Computed values

We ran r2SCAN+rVV10 with HSE06 band edges on hexagonal GaN(10-10) on top of monoclinic GdNbO4(110) (remark: 4f levels left out) and found that its valence offset (film less substrate) is 1.53 eV and its conduction offset (film less substrate) is -0.46 eV.
We ran r2SCAN+rVV10 with HSE06 band edges on P-31m SrSb2O6(10-12) on Fd-3m Si(100) and found that its valence offset (film less substrate) is -3.93 eV and its conduction offset (film less substrate) is -0.193 eV.